orthorhombic LiCrS2 in #58 was studied in r2SCAN+rVV10, where its total spin moment equals 0.00 μB/formula unit.